First-principles data

NaCaCuCl4 [Pnma] by r2SCAN → density 2.58 g cm⁻³, E_coh per atom 3.68 eV atom⁻¹
Sr3AsN [P21/m] by r²SCAN+rVV10 → electron band mass 0.27 m_e
Au₂InO₄ [I4₁/a], on the lattice of Cu2InO4 by r2SCAN → near-Fermi-level density of states (DOS, window half-width ≈ 0.4 eV) 0.405 states/eV per atom
CoAl(111) [Pm3̄m] deposited on CsO(011) [Immm] by r²SCAN+rVV10 with HSE06 band edges (remark: this method failed a lab check: a barrier's change between two metals on one substrate) → Schottky barrier Φ_n 2.49 eV, Schottky barrier Φ_p 0.74 eV
Ce₂PdS₄ [Fdd2] by r²SCAN shifted to the HSE06 gap → refractive index for 589 nm light polarised parallel to the a-axis 2.51, refractive index for 589 nm light polarised parallel to the b-axis 2.78, refractive index n_c at 589 nm 2.57
TiV₂C [Cmcm] by r2SCAN → interband contribution to ε_2 at 0.5 eV 52, interband contribution to ε_2 at 0.75 eV 37, interband contribution to ε_2 at 1 eV 32, interband contribution to ε_2 at 1.25 eV 30, interband contribution to ε_2 at 1.5 eV 27, interband contribution to ε_2 at 2 eV 22
NbSb₃O₈ [Pc] by r²SCAN + SOC → VB spin splitting 5 meV, spin-splitting energy ΔE (CB) 0.00 meV, coefficient α of the linear-in-k spin splitting in the conduction band 0.05 eV Å
LaCu5Ga7 [Imm2] by r2SCAN (remark: metallic, and in good metals electrons carry most of the heat) → Pugh ratio (K/G) 1.86, longitudinal elastic wave velocity (v_l) 4.74 km/s, transverse speed of sound 2.65 km/s, mean sound speed 2.95 km/s, T_Debye 354 K, κ_L,min 0.91 W/m-K